{"compound": "Sn3Te2S", "space_group": "Immm", "method": "r²SCAN+rVV10", "remark": "metallic, and in good metals electrons carry most of the heat", "K/G": 1.69, "longitudinal sound velocity [km/s]": 3.82, "speed of sound (transverse waves) [km/s]": 2.20, "Debye velocity [km/s]": 2.44, "Debye temp. [K]": 236, "lower limit of lattice thermal conductivity [W m⁻¹ K⁻¹]": 0.48}